First-principles data

Ti3Tl3Cs6Br16Cl2 (Cm, monoclinic), middle pair | GGA-PBEsol | computed largest gap near EF: 1.761 eV | computed energy of the lowest unoccupied state relative to the highest occupied state: 0.000 eV